{"formula": "CsLuCdTe3", "sg": "Cmcm", "xc": "r²SCAN+rVV10", "net magnetic moment μ [Bohr magnetons per atom]": 0.00}
{"formula": "Cs2PoO3", "sg": "P321", "xc": "DFT (r2SCAN)", "net magnetic moment μ [Bohr magnetons per atom]": 0.00}
{"formula": "defect chalcopyrite HgAl2S4", "xc": "HSE06+D3", "net magnetic moment μ [Bohr magnetons per atom]": 0.00}
{"formula": "Fe2CrO3F3", "sg": "P-1", "xc": "BEEF-vdW", "net magnetic moment μ [Bohr magnetons per atom]": 0.00}
{"formula": "Ca2RhO4", "sg": "Pbam", "xc": "DFT (r2SCAN)", "remark": "the magnetic order is undecided", "net magnetic moment μ [Bohr magnetons per atom]": 0.14}
{"formula": "Mn2RuRh", "sg": "Fm-3m", "xc": "DFT (r2SCAN)", "net magnetic moment μ [Bohr magnetons per atom]": 0.00}
{"formula": "K3MoF6", "sg": "Fm-3m", "xc": "DFT-PBE", "net magnetic moment μ [Bohr magnetons per atom]": 0.00}
{"formula": "Th3Al2C2", "sg": "I4/mmm", "xc": "DFT (r2SCAN)", "net magnetic moment μ [Bohr magnetons per atom]": 0.00}